DFT results

## molybdenum boride (Mo3B2) (P4/mbm, No. 127)
r²SCAN results
wavenumber shift per unit pressure of the highest-lying mode: 3.7 cm-1/GPa
γ_i of the highest-frequency mode: 1.85
lowest Grüneisen parameter among modes from 50 cm-1 upward: 1.5
elastic bulk modulus: 314 GPa

## RbPuGeSe3 (P21/m)
r²SCAN+rVV10 results
band center ε_4s − E_VBM of occupied Ge states: -7.63 eV
Ge 4p orbital occupancy per atom: 2.1
Se 4p orbital occupancy per atom: 4.6
band center ε_4p − E_VBM of occupied Se states: -2.68 eV

## yttrium tungsten oxide (Y2WO6) (P212121, No. 19), O_i, in the growth environment that most promotes this defect
r²SCAN with HSE06 band edges results
E_form (E_F at midgap): 2.26 eV

## Sn5As4Se (C2/m, No. 12)
HSE results
theoretical E_g^SOC: 0.00 eV

## Zr2TiN2 (C2/m)
r²SCAN+DMFT at 600 K results
relative DMFT spectral weight of the magnetic ions at the poorer gap edge (taken as 0 for no gap or a gap set by a wide band): 0.00 %

## sodium phosphide (Na3P) (P63cm, No. 185)
r²SCAN results
energy above the convex hull: 0.0 meV atom⁻¹
cohesive energy per atom: 2.12 eV per atom
crystal density: 1.80 g/cm^3
experimental value: Na3P (Na3As type, P63/mmc): density = 1.74 g/cm³ (298 K)

## Ba2BN2F (Pnma, No. 62), V_B
r²SCAN with HSE06 band edges results
zero-phonon line (ZPL) for hole capture at q = 0: 2.37 eV
relaxation energy for hole capture in charge state 0: 0.72 eV
mean phonon energy ħω for hole capture at q = 0: 38 meV
lower bound to the Huang-Rhys S factor for hole capture at a centre in charge state 0: 19.1
classical activation energy for non-radiative capture of a hole by the defect with charge 0: 0.94 eV
vertical emission energy for radiative hole capture by the 0 state: 1.65 eV

## Zr2Ag intermetallic (I4/mmm, No. 139)
HSE results
formation enthalpy: -0.11 eV per atom

## GaAlPAs(11-20) slab (P3m1, No. 156), thickness t = 5.9 Å
MS2 results
surface ionization potential (IP): 5.71 eV

## C7H5Br2O2Re (P21/m, No. 11)
HSE results
theoretical band gap: 2.59 eV

## LaPt intermetallic (Cmcm, No. 63)
r²SCAN results
reflectance at a wavelength of 450 nm: 46 %
reflectance at a wavelength of 550 nm: 42 %
reflectance at a wavelength of 633 nm: 40 %
reflectance at a wavelength of 650 nm: 39 %

## C14H11Cl2NO (Cc, No. 9)
r²SCAN+rVV10 results
electric field gradient (EFG) V_zz at oxygen nuclei: -14.3 ×10²¹ V/m²
EFG asymmetry parameter η at the O site: 0.38
magnitude of C_Q(O): 8.88 MHz
highest nuclear quadrupole resonance frequency of oxygen: 2.59 MHz
electric field gradient (EFG) V_zz at nitrogen nuclei: -6.99 ×10²¹ V/m²
EFG asymmetry parameter η at the N site: 0.37